Within r²SCAN+rVV10, a tetragonal W₂B (001)/fluorite CaF₂ (110) junction (remark: this method failed a lab check: work of separation) is found to have a work of separation of 0.73 J/m².